First-principles data

Calculations on tetragonal Nb5Ge3 (elements: metals) with r²SCAN yield a minimum anti-site pair energy of 3.65 eV.
Calculations on SnBeSb2 (space group I-42d) with perturbation theory (r2SCAN) yield an AMSET input high-frequency relative permittivity of 14.0.
Calculations on Pd3RhLa2Ge4 (space group P-4m2) with r²SCAN yield an E_f of -0.89 eV per atom.
Calculations on a molybdenum-on-tungsten antisite defect (Mo_{W}) in MoWS4 (space group Amm2) (at the defect's most favorable μ limit) with r2SCAN+rVV10 with HSE06 band edges yield a formation energy E_f of the defect with charge 0 for a Fermi level at the top of the valence band of -0.03 eV.
Calculations on rock-salt PbTe (space group Fm-3m) with r2SCAN+rVV10 yield a band center ε_5p − E_VBM of occupied Te states of -2.04 eV.
With r2SCAN with HSE06 band edges, we obtain for interstitial silicon (Si_{i}) in Si2CN4 (space group Aea2) (at the chemical potentials of the host's decomposition phases) (remark: further charges may be stable) a formation energy (EF = Eg/2) of 6.60 eV.
With PBEsol, we obtain for neutral interstitial oxygen (O_{i}) in fluorite plutonium(IV) oxide (24 atoms per supercell) (remark: doubtful) a mean density of states in a window of roughly ±0.4 eV centred on EF of 1.132 states/eV per atom and a near-EF spin polarization of 100 %.
Calculations on InNiAg2F8 (space group P2/m) with r2SCAN+U yield a vibrational free energy F_vib at T = 50 K of 41 meV per atom, a vibrational free energy F_vib at T = 100 K of 38 meV per atom, a vibrational free energy F_vib at T = 200 K of 21 meV per atom, a vibrational free energy F_vib at T = 298 K of -5 meV per atom, a vibrational free energy F_vib at T = 600 K of -126 meV per atom and a vibrational free energy F_vib at T = 1000 K of -345 meV per atom.
Calculations on Fe3Dy2Si5 (space group P4/mnc) with r²SCAN yield a mean atoms-in-molecules (AIM) charge on Dy of 1.50 e, a mean atoms-in-molecules (AIM) charge on Fe of -0.41 e and a mean atoms-in-molecules (AIM) charge on Si of -0.36 e.
Calculations on Ta2PbTl2O7 (space group I4/mmm) with r²SCAN yield an electron effective mass for density of states calculations of 1.8 m_e, an effective DOS Nc (T = 300 K) of 5.9e+19 cm^-3, a spacing of the two lowest CBs of 0.00 eV, a hole effective mass mh* of 0.97 m_e, a density-of-states mass md* for holes of 3.0 m_e and a VB effective density of states at room temperature of 1.3e+20 cm^-3.
Calculations on RhPb4Sb3O13 (space group R3m) with r²SCAN yield a CBM effective mass of 0.32 m_e.
Calculations on the random-alloy phase of Sr0.257Sn0.743Te (space group Fm-3m) with HSE06 yield a calculated SOC-corrected band gap of 1.04 eV.